cubic cadmium selenide (110) on copper aluminum ditelluride (110), fit 4; r2SCAN+rVV10 with dielectric-dependent hybrid r2SCAN band edges (remark: this method missed its lab check); VBM of CdSe relative to CuAlTe2 -0.99 eV; CBM of CdSe relative to CuAlTe2 -1.47 eV
Fm-3m NaBr(100) on R-3m KHoS2(10-14); r2SCAN+rVV10 with HSE06 band edges (remark: 4f levels left out); VBM of NaBr relative to KHoS2 -1.52 eV; CBM of NaBr relative to KHoS2 0.633 eV
calcium hydride bromide (001) on zinc orthostannate (001) [spinel (100)]; r2SCAN+rVV10 with HSE06 band edges; VBM of CaHBr relative to Zn2SnO4 -1.27 eV; CBM of CaHBr relative to Zn2SnO4 1.07 eV
F-43m GaAs(110) on P63mc InN(11-20); r2SCAN+rVV10 with HSE06 band edges; VBM of GaAs relative to InN 0.731 eV; CBM of GaAs relative to InN 1.35 eV; vs experiment: the interface of InN with GaAs: valence band offset 0.94 eV (in size, (111) face, InN on GaAs(111), type II, photoemission), conduction band offset 1.66 eV (in size, (111) face, InN on GaAs(111), type II, photoemission)
strontium molybdate (001) on silver tetrafluoroaurate (100); r2SCAN+rVV10 with HSE06 band edges; VBM of SrMoO4 relative to AgAuF4 -0.48 eV; CBM of SrMoO4 relative to AgAuF4 2.40 eV
cubic zinc sulfide (100) on zinc silicon arsenide (100), fit 3; r2SCAN+rVV10 with dielectric-dependent hybrid r2SCAN band edges (remark: not checked against measurements); VBM of ZnS relative to ZnSiAs2 -1.34 eV; CBM of ZnS relative to ZnSiAs2 0.85 eV
tungsten disulfide (0001) on molybdenum trioxide (100); r2SCAN+rVV10 with HSE06 band edges; VBM of WS2 relative to MoO3 2.90 eV; CBM of WS2 relative to MoO3 1.20 eV
TaRuSb(110) on copper indium sulfide (110); r2SCAN+rVV10 with HSE06 band edges; VBM of TaRuSb relative to CuInS2 0.235 eV; CBM of TaRuSb relative to CuInS2 0.294 eV
copper indium sulfide (101) on silver gallium sulfide (101); r2SCAN+rVV10 (remark: not checked against measurements); VBM of CuInS2 relative to AgGaS2 0.75 eV; CBM of CuInS2 relative to AgGaS2 -0.48 eV
magnesium sulfide (100) on hexagonal molybdenum ditelluride (0001); r2SCAN+rVV10 with HSE06 band edges; VBM of MgS relative to MoTe2 -0.811 eV; CBM of MgS relative to MoTe2 1.81 eV
ScPdSb(110) on zinc telluride (110); r2SCAN+rVV10 with HSE06 band edges; VBM of ScPdSb relative to ZnTe 1.63 eV; CBM of ScPdSb relative to ZnTe -0.00234 eV
aluminum antimonide (110) on tetragonal germanium dioxide (110); r2SCAN+rVV10 with HSE06 band edges; VBM of AlSb relative to GeO2 3.28 eV; CBM of AlSb relative to GeO2 1.08 eV
P63mc InN(0001)A on P-31m InSiTe3(0001); r2SCAN+rVV10 with HSE06 band edges; VBM of InN relative to InSiTe3 -0.945 eV; CBM of InN relative to InSiTe3 -1.13 eV
zinc telluride (100) on copper aluminum ditelluride (001), fit 3; r2SCAN+rVV10 with dielectric-dependent hybrid r2SCAN band edges (remark: not checked against measurements); VBM of ZnTe relative to CuAlTe2 -0.36 eV; CBM of ZnTe relative to CuAlTe2 -0.30 eV
ruthenium ditelluride (100) on zinc tin antimonide (100); r2SCAN+rVV10 with HSE06 band edges; VBM of RuTe2 relative to ZnSnSb2 -1.01 eV; CBM of RuTe2 relative to ZnSnSb2 -0.67 eV
magnesium tantalate (100) on calcium oxide (100); r2SCAN+rVV10 with HSE06 band edges; VBM of MgTa2O6 relative to CaO -1.37 eV; CBM of MgTa2O6 relative to CaO -2.24 eV
orthorhombic strontium zirconate (001) on indium arsenide (110); r2SCAN+rVV10 with HSE06 band edges; VBM of SrZrO3 relative to InAs -3.57 eV; CBM of SrZrO3 relative to InAs 1.44 eV
potassium iodide (110) on germanium(110); r2SCAN+rVV10 with HSE06 band edges; VBM of KI relative to Ge -2.71 eV; CBM of KI relative to Ge 1.33 eV
arsenic telluride (001) on CaNb2O4(010); r2SCAN+rVV10 with HSE06 band edges; VBM of As2Te3 relative to CaNb2O4 -0.322 eV; CBM of As2Te3 relative to CaNb2O4 -1.75 eV
silicon(100) on lanthanum oxyorthosilicate (10-1); r2SCAN+rVV10 with HSE06 band edges; VBM of Si relative to La2SiO5 3.45 eV; CBM of Si relative to La2SiO5 -1.68 eV
yttrium orthoferrite (001) on lanthanum gallate (100); r2SCAN+rVV10 with HSE06 band edges; VBM of YFeO3 relative to LaGaO3 1.13 eV; CBM of YFeO3 relative to LaGaO3 -0.748 eV
zinc oxide (10-10) on zinc orthostannate (101) [spinel (111)]; r2SCAN+rVV10 with HSE06 band edges; VBM of ZnO relative to Zn2SnO4 0.767 eV; CBM of ZnO relative to Zn2SnO4 0.473 eV
germanium selenide (100) on SrZrN2(10-14); r2SCAN+rVV10 with HSE06 band edges; VBM of GeSe relative to SrZrN2 0.14 eV; CBM of GeSe relative to SrZrN2 0.33 eV
ruthenium diantimonide (010) on magnesium niobate (100); r2SCAN+rVV10 with HSE06 band edges; VBM of RuSb2 relative to MgNb2O6 2.80 eV; CBM of RuSb2 relative to MgNb2O6 -1.86 eV
gallium antimonide (110) on AlInAs2(100) [zincblende (110)]; r2SCAN+rVV10 (remark: not checked against measurements); VBM of GaSb relative to AlInAs2 0.86 eV; CBM of GaSb relative to AlInAs2 0.02 eV
ditellurium pentoxide (100) on lanthanum oxytelluride (101); r2SCAN+rVV10 with HSE06 band edges; VBM of Te2O5 relative to La2O2Te -1.88 eV; CBM of Te2O5 relative to La2O2Te -1.16 eV
aluminum arsenide (111)A on gallium phosphide (111)B, fit 3; HSE06 hybrid DFT (remark: not checked against measurements); VBM of AlAs relative to GaP 0.11 eV; CBM of AlAs relative to GaP -0.13 eV
barium sulfide (100) on Ba2ZrO4(001); r2SCAN+rVV10 with HSE06 band edges; VBM of BaS relative to Ba2ZrO4 0.51 eV; CBM of BaS relative to Ba2ZrO4 -1.03 eV
strontium orthovanadate (0001) on CaPdF6(01-12); r2SCAN+rVV10 with HSE06 band edges; VBM of Sr3V2O8 relative to CaPdF6 2.25 eV; CBM of Sr3V2O8 relative to CaPdF6 3.04 eV
indium nitride (10-10) on thulium oxyiodide (001); r2SCAN+rVV10 with HSE06 band edges (remark: 4f levels left out); VBM of InN relative to TmOI 1.28 eV; CBM of InN relative to TmOI -2.05 eV
R3m MoS2(0001) on P42/m La2Pd2O5(110); r2SCAN+rVV10 with HSE06 band edges; VBM of MoS2 relative to La2Pd2O5 0.24 eV; CBM of MoS2 relative to La2Pd2O5 -1.21 eV
cadmium germanium arsenide (100) on indium phosphide (100), fit 2; HSE06 hybrid DFT (remark: not checked against measurements); VBM of CdGeAs2 relative to InP 0.48 eV; CBM of CdGeAs2 relative to InP -0.45 eV